DFT results

r²SCAN predicts that ScZrTi2P2 in I4mm, #107 has a normalized volume derivative of the magnetic moment, (V/M)(dM/dV) of 2.94 and a bulk modulus of 139 GPa.
r2SCAN+U gives SrLa3Cr4O12 in Cm a normalized volume derivative of the magnetic moment, (V/M)(dM/dV) of 0.35 and a bulk modulus of 192 GPa.
r²SCAN predicts that Fe4Co in I4/mmm, #139 has a normalized volume derivative of the magnetic moment, (V/M)(dM/dV) of 0.44 and a bulk modulus of 192 GPa.
r2SCAN+rVV10 gives VW2Se4S2 in P3m1, #156 a normalized volume derivative of the magnetic moment, (V/M)(dM/dV) of 0.37 and a bulk modulus of 34.8 GPa.
r²SCAN predicts that perovskite-type HoRh3B (remark: 4f moments left out) has a normalized volume derivative of the magnetic moment, (V/M)(dM/dV) of 6.90 and a bulk modulus of 200 GPa.
r²SCAN predicts that CrPd6Pt in P4/mmm, #123 has a normalized volume derivative of the magnetic moment, (V/M)(dM/dV) of 0.75 and a bulk modulus of 186 GPa.